Y2PdZn2 [C2/m, monoclinic]; DFT-r2SCAN; compression modulus 79 GPa
Y3IrPt2In2Sn [Amm2]; DFT-r2SCAN; compression modulus 115 GPa